Computed values

mTASK predicts that trigonal SrBaSeSO8 (P3m1) ((10-10) plane strained biaxially by -0.5%) has a calculated minimum direct energy gap of 6.537 eV.